Computed values

Calculations on Al$_2$MgSr in Cmcm with r²SCAN yield a wavelength (dip in reflectance) of 510 nm and a reflectance (dip in reflectance) of 59 %.